{"formula": "CrNiO4", "sg": "C2/m, #12", "xc": "r2SCAN+U", "unit cell volume [Å³]": 569.3, "number of formula units Z": 8, "volume per atom [Å³]": 11.86}
{"formula": "TaNi2", "sg": "I4/mmm", "xc": "DFT (LDA)", "unit cell volume (Z = 2) [Å³]": 74.85}
{"formula": "GaIn6Sb7", "sg": "R3, #146", "xc": "SevenNet-l3i5+D3(BJ) (machine-learned potential)", "unit cell volume (hexagonal axes, 42 atoms) [Å³]": 1432, "volume per atom [Å³]": 34.09}
{"formula": "Rb3ScPu2Te6", "sg": "C2/m", "xc": "r2SCAN+rVV10", "unit cell volume (24 atoms) [Å³]": 886.8}
{"formula": "Hf4CN3", "sg": "Pm-3m", "xc": "DFT (LDA)", "unit cell volume [Å³]": 90.89, "number of atoms in the cell": 8}
{"formula": "PbSnBe2Sb4", "sg": "I-4, #82", "xc": "DFT (r2SCAN)", "unit cell volume [Å³]": 461.2, "number of formula units Z": 2, "volume per atom [Å³]": 28.82}
{"formula": "ScTi2VZn2", "sg": "P4/mmm", "xc": "DFT (PBE)", "unit cell volume [Å³]": 99.54, "number of atoms in the cell": 6}
{"formula": "BiZn2SbN4", "sg": "Pmn21, #31", "xc": "DFT (PBEsol)", "unit cell volume (16 atoms) [Å³]": 230.8}
{"formula": "AlGaGd2O6", "sg": "Cm, #8", "xc": "MACE-MPA-0 (machine-learned potential)", "unit cell volume [Å³]": 273.4, "number of atoms in the cell": 20, "volume per atom [Å³]": 13.67}
{"formula": "NaCs3Ge4", "sg": "Cmcm, #63", "xc": "DFT (r2SCAN)", "unit cell volume (32 atoms) [Å³]": 1156, "volume per atom [Å³]": 36.14}
{"formula": "YScAlInN4", "sg": "Cm", "xc": "DFT (LDA)", "unit cell volume [Å³]": 184.9, "number of atoms in the cell": 16, "volume per atom [Å³]": 11.56}
{"formula": "NbFeIrAl", "sg": "F-43m", "xc": "DFT (PBEsol)", "unit cell volume (Z = 4) [Å³]": 223.1}